## rhombohedral Gd3O6Y [R-3]
HSE06 hybrid DFT results
Young's modulus E from the HSE06 hybrid functional: 160 GPa
shear elastic modulus: 61.1 GPa
HSE06 bulk modulus: 142 GPa